[r2SCAN+rVV10] K5H4Br (R-3m): heat of formation = -0.62 eV per atom
[HSE06+D3] o-BH4Li: heat of formation = -0.36 eV per atom [lab value: formation enthalpy = -190.8 kJ/mol (298 K)]
[r2SCAN] Ca2Au9Zn3 (C222): heat of formation = -0.48 eV per atom
[r2SCAN] MnRbS3Zr (Cmcm): heat of formation = -1.56 eV per atom
[r2SCAN+rVV10] Bi4H2OSr8 (I4/mmm): heat of formation = -1.34 eV per atom
[PBEsol] Hf5CN4 (R-3m): heat of formation = -1.79 eV per atom
[PBEsol] Co3IrTaTi (R3m): heat of formation = -0.36 eV per atom
[r2SCAN] Re4V5 (I4/mmm): heat of formation = -0.39 eV per atom